[PET-MAD, harmonic, at constant volume, on a structure that the potential relaxed and DFT didn't] monoclinic Be3Sb2P4 (space group #12): constant-volume heat capacity CV at 298 K (MLIP, harmonic approximation) = 180.0 J/(mol K)
[PET-MAD, harmonic, at constant volume, on a structure that the potential relaxed and DFT didn't] orthorhombic Y3CuAs2O2 (space group #62): constant-volume heat capacity CV at 298 K (MLIP, harmonic approximation) = 177.6 J/(mol K)
[PET-MAD, harmonic, at constant volume, on a structure that the potential relaxed and DFT didn't] monoclinic Y2IrSe5 (space group #8): constant-volume heat capacity CV at 298 K (MLIP, harmonic approximation) = 190.4 J/(mol K)
[PET-MAD, harmonic, at constant volume, on a structure that the potential relaxed and DFT didn't] monoclinic CuGaAl2O5 (space group #11): constant-volume heat capacity CV at 298 K (MLIP, harmonic approximation) = 156.6 J/(mol K)
[PET-OMat, harmonic, at constant volume, on a structure that the potential relaxed and DFT didn't] tetragonal Eu3Dy2Si3 (space group #127): constant-volume heat capacity CV at 298 K (MLIP, harmonic approximation) = 191.2 J/(mol K)
[PET-MAD, harmonic, at constant volume, on a structure that the potential relaxed and DFT didn't] monoclinic Mg3Au2Al5 (space group #15): constant-volume heat capacity CV at 298 K (MLIP, harmonic approximation) = 226 J/(mol K)
[a learned potential, harmonic, at constant volume, without any electrons' part, on a structure that the potential relaxed and DFT didn't] hexagonal Zr3B4Se (space group #187): constant-volume heat capacity CV at 298 K (MLIP, harmonic approximation) = 145.6 J/(mol K)
[PET-MAD, harmonic, at constant volume, on a structure that the potential relaxed and DFT didn't] LaNbO3 (space group Pma2): constant-volume heat capacity CV at 298 K (MLIP, harmonic approximation) = 100.0 J/(mol K)
[PET-OMat, harmonic, at constant volume, on a structure that the potential relaxed and DFT didn't] Ba4CoS5 (space group Pmc21): constant-volume heat capacity CV at 298 K (MLIP, harmonic approximation) = 239 J/(mol K)
[a learned potential, harmonic, at constant volume, without any electrons' part, on a structure that the potential relaxed and DFT didn't] Sc2Pt6Ga15 (space group Cmcm), element: Sc: constant-volume heat capacity CV at 298 K (MLIP, harmonic approximation) = 545 J/(mol K)
[a learned potential, harmonic, at constant volume, without any electrons' part, on a structure that the potential relaxed and DFT didn't] monoclinic SiSeS (space group #14): constant-volume heat capacity CV at 298 K (MLIP, harmonic approximation) = 62.7 J/(mol K)
[a learned potential, harmonic, at constant volume, on a structure that the potential relaxed and DFT didn't] ScIrGe (space group Pnma), element: Ge: constant-volume heat capacity CV at 298 K (MLIP, harmonic approximation) = 69.3 J/(mol K)
[a learned potential, harmonic, at constant volume, without any electrons' part, on a structure that the potential relaxed and DFT didn't] orthorhombic Sc3AlC4 (space group #71): constant-volume heat capacity CV at 298 K (MLIP, harmonic approximation) = 143.2 J/(mol K)
[PET-MAD, harmonic, at constant volume, on a structure that the potential relaxed and DFT didn't] orthorhombic Zr3BN5 (space group #62): constant-volume heat capacity CV at 298 K (MLIP, harmonic approximation) = 154.8 J/(mol K)
[a learned potential, harmonic, at constant volume, without any electrons' part, on a structure that the potential relaxed and DFT didn't] tetragonal NdNiPt2Si (space group #99): constant-volume heat capacity CV at 298 K (MLIP, harmonic approximation) = 115.5 J/(mol K)
[PET-MAD, harmonic, at constant volume, on a structure that the potential relaxed and DFT didn't] LaSbTe3 (space group Cmcm): constant-volume heat capacity CV at 298 K (MLIP, harmonic approximation) = 122.5 J/(mol K)
[PET-MAD, harmonic, at constant volume, on a structure that the potential relaxed and DFT didn't] La2PdS5 (space group Pc): constant-volume heat capacity CV at 298 K (MLIP, harmonic approximation) = 183.2 J/(mol K)
[PET-MAD, harmonic, at constant volume, on a structure that the potential relaxed and DFT didn't] YAu3P2 (space group C2/m): constant-volume heat capacity CV at 298 K (MLIP, harmonic approximation) = 140.4 J/(mol K)
[a learned potential, harmonic, at constant volume, without any electrons' part, on a structure that the potential relaxed and DFT didn't] rhombohedral niobium monohydride (NbH) (space group #166): constant-volume heat capacity CV at 298 K (MLIP, harmonic approximation) = 25.6 J/(mol K)
[a learned potential, harmonic, at constant volume, without any electrons' part, on a structure that the potential relaxed and DFT didn't] tetragonal SrLa2ZnO5 (space group #130): constant-volume heat capacity CV at 298 K (MLIP, harmonic approximation) = 191.7 J/(mol K)
[a learned potential, harmonic, at constant volume, without any electrons' part, on a structure that the potential relaxed and DFT didn't] Cr3GeB4 (space group P-6m2): constant-volume heat capacity CV at 298 K (MLIP, harmonic approximation) = 136.0 J/(mol K)
[PET-OMat, harmonic, at constant volume, on a structure that the potential relaxed and DFT didn't] monoclinic Bi2MnHfS6 (space group #12): constant-volume heat capacity CV at 298 K (MLIP, harmonic approximation) = 234 J/(mol K)
[PET-MAD, harmonic, at constant volume, on a structure that the potential relaxed and DFT didn't] hexagonal Zn3BN3 (space group #176): constant-volume heat capacity CV at 298 K (MLIP, harmonic approximation) = 119.0 J/(mol K)
[PET-MAD, harmonic, at constant volume, on a structure that the potential relaxed and DFT didn't] monoclinic WIr3Si4 (space group #11): constant-volume heat capacity CV at 298 K (MLIP, harmonic approximation) = 176.8 J/(mol K)